At the r²SCAN level, BiGa3(BO3)4 (R32) (at 600 K) shows an ω at 50% κph accumulation (100 nm grains) of 91 cm^-1 and an ω at 90% κph accumulation (100 nm grains) of 295 cm^-1.
According to r²SCAN+rVV10 with HSE06 band edges, a Eu substitutional on Zn (EuZn) in ordered ZnTe0.75Se0.25 (P-43m) has a zero-phonon energy for electron capture at a centre of charge +1 of 1.87 eV, a Franck-Condon shift dFC for capture of an electron by a center of charge +1 of 0.13 eV, a PL peak position for radiative electron capture by the +1 charge state of 1.74 eV and a full width at half maximum of the emission band at 300 K for electron capture at charge +1 of 0.19 eV.